1. Y₆GaS₅ (C2/m, No. 12): DFT (r2SCAN) unit cell volume 528.0 Å³, number of formula units Z 2, volume per atom 22.00 Å³